- PbFCl, sheet: r²SCAN conduction-band effective mass 0.55 m_0
- HgLi2S2 in #12: r²SCAN conduction-band effective mass 0.49 m_0
- UFrCl6 in #166: r²SCAN+U conduction-band effective mass 9.20 m_0
- C7H4N2O2 in #19: r²SCAN+rVV10 conduction-band effective mass 3.50 m_0
- NbGdRa2O6 in #225: r²SCAN conduction-band effective mass 0.68 m_0
- ZnCaSSe in #25: r²SCAN conduction-band effective mass 0.24 m_0
- Sn2H2Cl4 in #14, at a pressure of 0.5 GPa: r²SCAN+rVV10 (remark: doubtful) conduction-band effective mass 1.44 m_0
- Cd2Zn3S4Se in I-4m2: GGA-PBEsol conduction-band effective mass 0.13 m_0
- ScPb2O3F in #129: GGA-PBEsol conduction-band effective mass 0.45 m_0
- SO3 in #114: N12 conduction-band effective mass 0.93 m_0
- Zn2Cd2BeTe5 in #160: HISS conduction-band effective mass 0.14 m_0
- Al3BN4 in #8: r²SCAN conduction-band effective mass 0.47 m_0
- MoCrSr2O6 in #14: r²SCAN+U conduction-band effective mass 0.79 m_0
- KCsO8Br2 in #166: GGA-PBEsol conduction-band effective mass 0.82 m_0
- Sr2CN2ClBr in #8: rSCAN conduction-band effective mass 0.46 m_0
- Mo2YCsO8 in #13: r²SCAN conduction-band effective mass 3.30 m_0
- FeYO3 in #167: r²SCAN+U conduction-band effective mass 22.00 m_0
- CoZnCa3O6 in #15: r²SCAN+U conduction-band effective mass 11.00 m_0
- UAgTlS3 in #63: r²SCAN+rVV10 conduction-band effective mass 4.60 m_0
- PdNiKBr6 in #5: r²SCAN+U+rVV10 conduction-band effective mass 6.80 m_0
- Li2Ba2ZrSeS4 in C2/m: GGA-PBEsol conduction-band effective mass 0.48 m_0
- MoCa3O6 in #148: r²SCAN conduction-band effective mass 2.50 m_0
- CsRbSn2O3 in R-3m, +2.4% shear strain between [1-100] and [0001]: GGA-PBEsol (remark: doubtful: the result may have an error that comes from the set-up or the analysis) conduction-band effective mass 0.28 m_0
- barite-type KClO4: r²SCAN conduction-band effective mass 0.61 m_0
- RhLiSe2 in #164: r²SCAN (remark: doubtful) conduction-band effective mass 0.54 m_0
- SnV2O7 in Pa-3: r²SCAN conduction-band effective mass 2.00 m_0
- BeCdSe2 in I-42d: DFT-LDA conduction-band effective mass 0.16 m_0
- GaYCs2Br6 in #14: r²SCAN+rVV10 conduction-band effective mass 0.95 m_0
- TaBi3O7 in #2: r²SCAN conduction-band effective mass 1.50 m_0
- SrGe2I6 in #12, +2% (001) biaxial strain, out-of-plane dimension fixed: mBEEF conduction-band effective mass 0.56 m_0
- Pu3CaCs4O12 in #229: r²SCAN conduction-band effective mass 3.40 m_0
- SnMgTe2 in #156: r²SCAN+rVV10 conduction-band effective mass 0.39 m_0